1. Tutton salt Rb2Mn(SO4)2·6H2O: r2SCAN+U Curie-Weiss temperature θ_CW 0.17 K
2. Na3MnNp2Se6 in C2/m: r2SCAN+rVV10 local magnetic moment on Mn 4.48 μB
3. HfNiAs in P6_3/mmc: MS-PBEl density of states within about 0.2 eV of the Fermi energy 0.579 states/eV per atom
4. Sr6HoSc(BO3)6 in R-3: r²SCAN maximum phonon frequency 1361 cm⁻¹, frequency of the highest longitudinal optical (LO) mode at the Γ point 1355 cm⁻¹, average phonon wavenumber 469 cm⁻¹, Debye temp. (from avg. phonon frequency) 900 K, largest frequency gap in the phonon band structure 248 cm⁻¹, zero-point energy 87.2 meV/atom
5. C18H12Cl2N2O in P-1: r2SCAN+rVV10 V_zz(O) -17.5 ×10²¹ V/m², η of the EFG at O 0.21, absolute value of the nuclear quadrupole coupling constant of oxygen 10.8 MHz, highest NQR transition frequency for O 3.22 MHz
6. AgZr3Te6 in P-31m: r²SCAN calculated bandgap energy 0.00 eV
7. amorphous Si10S76Se14: r2SCAN with HSE06's shift (remark: a learned potential made the glass) real part of the refractive index at 1550 nm 2.062
8. AgPF6 in Fm-3m: HSE06 calculated lowest direct bandgap 5.47 eV, calculated fundamental gap including spin–orbit effects 5.36 eV, calculated lowest direct energy gap with spin–orbit effects 5.36 eV
9. Cu2GaAlTe4 in I-42m: r2SCAN + SOC (remark: The undoped crystal's own electrons and holes change the coefficient by 10 μV/K or more up to 10¹⁸ per cm³ at 600 K and up to 10¹⁹ at 900 K, and the second set's often at heavier doping and lower temperature too. Those values, of which some even have their sign reversed, hang on the gap, and on giving electrons and holes the same relaxation time. r2SCAN usually makes a gap too narrow. HSE06 gives these bands a gap of 0.88 eV) intrinsic electrical conductivity divided by the relaxation time at room temperature 0.00078 ×10¹⁸ per Ω m s, intrinsic electrical conductivity divided by the relaxation time at 600 K 0.098 ×10¹⁸ per Ω m s, intrinsic electrical conductivity divided by the relaxation time at 900 K 0.65 ×10¹⁸ per Ω m s
10. Eu2NbVO6 in P2_1/c: r2SCAN+U energy above the ground-state hull 0.0 meV/atom, mass per unit volume 7.29 g/cm³
11. Sr3Y2BiCu3FeO12 in Amm2: r2SCAN+U hole effective density of states (Nv) at room temperature 5.2e+19 per cm³, splitting between the top valence band and the next same-spin band 0.50 eV, energy distance to the opposite-spin VBM 0.00 eV
12. CrSnSe2 in R-3m: r²SCAN V_zz(Se) 5.43 ×10²¹ V/m², η of the EFG at Se 0.60
13. Tl2MgUSe4 in P2/m: r2SCAN+rVV10 effective mass of electrons 3.00 m₀
14. Pb3SeTe2 in Immm, under biaxial strain of +2% in the (001) plane, other dimensions fixed: PBEsol calculated bandgap energy 0.43 eV
15. V5Ga in Cmmm: r²SCAN C44 77.7 GPa, C55 97.8 GPa, C66 65.2 GPa
16. NiAs-type CrTe: r²SCAN V_zz(Cr) -0.15 ×10²¹ V/m², η of the EFG at Cr 0.00, absolute value of the nuclear quadrupole coupling constant of chromium 0.559 MHz, highest NQR transition frequency for Cr 0.279 MHz, V_zz(Te) -3.18 ×10²¹ V/m², η of the EFG at Te 0.00